Calculated properties

## NaGeP (P63mc)
HSE06 results
computed band gap: 1.10 eV

## InGa3AlSb5 (R3m), +1% biaxial strain in the (0001) plane
HSE06 results
computed band gap: 0.39 eV

## intermetallic V8Ru(110) surface (I4/mmm, No. 139), film 12.6 angstroms in thickness
HSE06 results
computed band gap: 0.00 eV

## Ga2AlTe3 (gallium aluminum telluride) (C2/m, No. 12), under uniaxial strain of -2.4% in the [010] direction
r2SCAN0 results
computed band gap: 2.84 eV